1. PbCdUO6 [P312]: DFT (r2SCAN) average volume per atom 13.8 Å³/atom
2. Ge₆Mn₆Sm [No. 191]: DFT (r2SCAN) product of resistivity and electron mean free path along the least favourable axis 83.9 ×10⁻¹⁶ Ω m²
3. Al₂CTi₆ [No. 225]: PBEsol+SOC magnetization M 0.22 Bohr magnetons per atom
4. B2 ScCd [Pm-3m]: DFT (r2SCAN) unscreened Drude plasma frequency ħω_p 4.41 eV, lowest plasmon energy 12.07 eV, solar absorptivity of the opaque material 49 %, luminous transmittance T_lum for a 10 nm thin film 32 %, ⟨ε_2^inter⟩ (800–2500 nm) 12